Crystal  Space group  Theory  Result
OsCu3  P4/mmm  PET-OMat-S (machine-learned potential)  unit cell volume 50.45 Å³; number of formula units Z 1; volume per atom 12.61 Å³
NaPa₂TaO₈  I4̄2m  r2SCAN+rVV10  conventional cell volume (Z = 2) 297.8 Å³
PbBiO  P2₁/m  rev-vdW-DF2  cell volume V 338.8 Å³; number of formula units Z 4
ScIn3GaN5  R3m  BLYP  volume of the conventional unit cell (hexagonal axes) 470.8 Å³; number of atoms in the cell 30
Ag₃TeSe₂SF  Cm  r2SCAN meta-GGA  unit cell volume 407.9 Å³; number of formula units Z 2
cubic perovskite CaMoO₃  -  r2SCAN meta-GGA  unit cell volume (5 atoms) 60.75 Å³; volume per atom 12.15 Å³
WZ aluminum arsenide  -  DFT-LDA  unit cell volume (4 atoms) 89.50 Å³; volume per atom 22.38 Å³
WSiO₄  I4̄m2  CHGNet 0.3.0 (machine-learned potential)  cell volume V (12 atoms) 140.2 Å³
Al2SiO  I-42d  r2SCAN meta-GGA  cell volume V 247.7 Å³; number of atoms in the cell 16
TiV₄W₈Hg₂  P2₁/c  r2SCAN meta-GGA  unit-cell volume (60 atoms) 976.2 Å³
Sc₂HfZr₃Al₆  P1  r2SCAN meta-GGA  unit-cell volume 459.0 Å³; number of formula units Z 2
InAl₃P₃As  R3m  DFT (PBEsol)  cell volume V (hexagonal axes) 533.1 Å³; number of atoms in the cell 24